First-principles data

GaBe<sub>2</sub>CuSe<sub>4</sub> (I-42m) was studied in AMSET without the carriers' screening of phonons (r²SCAN's bands fitted to HSE06's, with spin-orbit coupling), where its mobility of holes at 600 K by AMSET equals 28 cm²/(V s), its peak power factor with holes at 600 K by AMSET equals 15.2 μW/(cm K²), its Seebeck coefficient with 10¹⁹ holes per cm³ at 600 K by AMSET equals 390 μV/K, its peak figure of merit with holes at 600 K for an assumed lattice equals 0.55, its mobility of holes at 600 K by AMSET along the second-best axis equals 29 cm²/(V s) and its rate at which polar phonons scatter holes in the pure crystal at 600 K equals 84.7 per ps.

half-Heusler RuTaSb was studied in AMSET without the carriers' screening of phonons (r²SCAN's bands fitted to HSE06's, with spin-orbit coupling), where its mobility of holes at 600 K by AMSET equals 35 cm²/(V s), its peak power factor with holes at 600 K by AMSET equals 74.3 μW/(cm K²), its Seebeck coefficient with 10¹⁹ holes per cm³ at 600 K by AMSET equals 482 μV/K, its peak figure of merit with holes at 600 K for an assumed lattice equals 1.55, its mobility of holes at 600 K by AMSET along the second-best axis equals 35 cm²/(V s) and its rate at which polar phonons scatter holes in the pure crystal at 600 K equals 64.5 per ps.

Within AMSET without the carriers' screening of phonons (r²SCAN's bands fitted to HSE06's, with spin-orbit coupling), ordered Hg<sub>0.5</sub>Zn<sub>0.5</sub>Te (I-42d) is found to have a mobility of holes at 600 K by AMSET of 28 cm²/(V s), a peak power factor with holes at 600 K by AMSET of 12.1 μW/(cm K²), a Seebeck coefficient with 10¹⁹ holes per cm³ at 600 K by AMSET of 355 μV/K, a peak figure of merit with holes at 600 K for an assumed lattice of 0.50, a mobility of holes at 600 K by AMSET along the second-best axis of 27 cm²/(V s) and a rate at which polar phonons scatter holes in the pure crystal at 600 K of 118.5 per ps.

InMgCuTe<sub>3</sub> (Cm) was studied in AMSET without the carriers' screening of phonons (r²SCAN's bands fitted to HSE06's, with spin-orbit coupling), where its mobility of holes at 600 K by AMSET equals 32 cm²/(V s), its peak power factor with holes at 600 K by AMSET equals 16.9 μW/(cm K²), its Seebeck coefficient with 10¹⁹ holes per cm³ at 600 K by AMSET equals 376 μV/K, its peak figure of merit with holes at 600 K for an assumed lattice equals 0.58, its mobility of holes at 600 K by AMSET along the second-best axis equals 28 cm²/(V s) and its rate at which polar phonons scatter holes in the pure crystal at 600 K equals 88.9 per ps.

Al2SiSe (I-42d) was studied in AMSET without the carriers' screening of phonons (r²SCAN's bands fitted to HSE06's, with spin-orbit coupling), where its mobility of holes at 600 K by AMSET equals 27 cm²/(V s), its peak power factor with holes at 600 K by AMSET equals 39.5 μW/(cm K²), its Seebeck coefficient with 10¹⁹ holes per cm³ at 600 K by AMSET equals 503 μV/K, its peak figure of merit with holes at 600 K for an assumed lattice equals 1.35, its mobility of holes at 600 K by AMSET along the second-best axis equals 29 cm²/(V s) and its rate at which polar phonons scatter holes in the pure crystal at 600 K equals 77.7 per ps.

InKBr<sub>4</sub> (Pnna) was studied in AMSET without the carriers' screening of phonons (r²SCAN's bands fitted to HSE06's, with spin-orbit coupling), where its mobility of holes at 600 K by AMSET equals 0.0 cm²/(V s), its peak power factor with holes at 600 K by AMSET equals 0.3 μW/(cm K²), its Seebeck coefficient with 10¹⁹ holes per cm³ at 600 K by AMSET equals 468 μV/K, its peak figure of merit with holes at 600 K for an assumed lattice equals 0.02, its mobility of holes at 600 K by AMSET along the second-best axis equals 0.0 cm²/(V s) and its rate at which polar phonons scatter holes in the pure crystal at 600 K equals 1460.7 per ps.